Formula	System	Theory	Remark	Result
HfO2 glass	hafnium-site vacancy (V_Hf), site-averaged, EF at VBM, referenced to hcp Hf	DFT (r2SCAN)	the same calculation in HSE06 failed its lab check; a learned potential made the glass	formation energy (charge -2) 14.78 eV; formation energy (charge -3) 16.31 eV; formation energy (charge -4) 17.34 eV
AlN glass	fluorine interstitial (F_i), site mean, εF = ε_VBM, chemical potential taken from the total energy of the F2 molecule	hybrid DFT (HSE06)	this method failed its lab check in oxides; a learned potential made the glass	formation energy (charge -1) -1.87 eV